DFT results

AgGdRaSe$_{3}$ (space group Cmcm) was studied in r2SCAN+rVV10, where its unit-cell volume (Z = 4) equals 669.6 Å³.
Pd4Cd3Al (space group I4/mmm) was studied in GGA-PBEsol, where its unit-cell volume equals 254.6 Å³, its number of formula units Z equals 2 and its volume per atom equals 15.91 Å³.
HgPbS$_{2}$ (space group C2/m) was studied in r2SCAN+rVV10, where its unit-cell volume equals 186.5 Å³ and its number of atoms in the cell equals 8.
Within r²SCAN, Mn3Zn2Ge5 (space group P3) is found to have a unit-cell volume of 1214 Å³, a number of atoms in the cell of 70 and a volume per atom of 17.34 Å³.
Within HSE06+D3, InSbSe (space group Pm) is found to have a unit-cell volume of 204.1 Å³ and a number of formula units Z of 2.
CaMg2Te3 (space group Immm) was studied in r²SCAN, where its unit-cell volume (Z = 2) equals 341.4 Å³.
AgSc$_{2}$O$_{6}$P (space group P2$_{1}$) was studied in r2SCAN+rVV10, where its unit-cell volume (Z = 2) equals 234.0 Å³.
Within r2SCAN+rVV10, Bi2UO6 (space group P-3m1) is found to have a unit-cell volume of 123.6 Å³ and a number of formula units Z of 1.
Within HSE06, zinc metavanadate (space group C2/m) is found to have a unit-cell volume of 233.5 Å³ and a number of atoms in the cell of 18.
C14H6Br2S4 (space group P21/c) was studied in r2SCAN+rVV10, where its unit-cell volume (52 atoms) equals 696.3 Å³.
HfGeTi$_{2}$O$_{8}$ (space group P422) was studied in MACE-MPA-0 (machine-learned potential), where its unit-cell volume (Z = 1) equals 120.1 Å³ and its volume per atom equals 10.00 Å³.
Within r²SCAN, ZrTi2GeSi5 (space group Cmcm) is found to have a unit-cell volume of 550.4 Å³, a number of atoms in the cell of 36 and a volume per atom of 15.29 Å³.